Simulation summary

crystal & symmetry & case & functional & vibrational heat capacity at 298 K from PBEsol harmonic phonon calculations [J/(mol K)] \\
\hline
hexagonal NaBeAs & #194 & element: Na & PBEsol, harmonic, at constant volume & 63.6 \\
tetragonal Zr$_{2}$RuSi$_{2}$ & #127 & - & PBEsol, harmonic, at constant volume & 110.0 \\
hexagonal HfRhSb & #186 & element: Sb & PBEsol, harmonic, at constant volume & 71.7 \\
orthorhombic K$_{3}$NaO$_{2}$ & #72 & element: Na & PBEsol, harmonic, at constant volume & 139.8 \\
cubic CsPaO$_{3}$ & #221 & - & PBEsol, harmonic, at constant volume & 110.0 \\
orthorhombic RbLa$_{2}$CuTeSe$_{3}$ & #63 & element: Rb & PBEsol, harmonic, at constant volume & 194.4 \\
monoclinic BaCu$_{2}$ThTe$_{4}$ & #12 & element: Cu & PBEsol, harmonic, at constant volume & 195.2 \\
cubic Na$_{4}$BrCl$_{3}$ & #221 & - & PBEsol, harmonic, at constant volume & 192.0 \\
orthorhombic TiGe & #63 & element: Ge & PBEsol, harmonic, at constant volume & 45.4 \\
rhombohedral LuOF & #166 & - & PBEsol, harmonic, at constant volume & 62.1 \\
hexagonal TmPtZn$_{4}$ & #194 & - & PBEsol, harmonic, at constant volume & 144.0 \\
tetragonal BaRh$_{2}$Ge$_{2}$ & #139 & - & PBEsol, harmonic, at constant volume & 118.0 \\
BiNbS2 & P63/mmc & at: M & PBEsol, harmonic, at constant volume & 88.8 \\
hexagonal HfHgZn & #194 & - & PBEsol, harmonic, at constant volume & 72.6 \\
hexagonal ScAuSi & #187 & element: Au & PBEsol, harmonic, at constant volume & 68.4 \\
AcTe & Fm-3m & - & PBEsol, harmonic, at constant volume & 49.0 \\
cubic Cu$_{4}$VSCl$_{6}$ & #216 & - & PBEsol, harmonic, at constant volume & 278 \\
delafossite CuRhO$_{2}$ & #166 & - & PBEsol, harmonic, at constant volume & 74.4 \\
LiSmS2 & R-3m & - & PBEsol, harmonic, at constant volume & 92.8 \\
tetragonal YCoAl$_{5}$ & #123 & element: Al & PBEsol, harmonic, at constant volume & 155.4 \\
tetragonal Mg$_{2}$Co$_{5}$SiB$_{2}$ & #127 & - & PBEsol, harmonic, at constant volume & 202 \\
cubic BeCo$_{2}$O$_{4}$ & #227 & - & PBEsol, harmonic, at constant volume & 112.0 \\
tetragonal Th$_{2}$Au$_{2}$Cd & #127 & element: Au & PBEsol, harmonic, at constant volume & 123.0 \\
cubic ScMgCu$_{4}$ & #216 & - & PBEsol, harmonic, at constant volume & 139.8 \\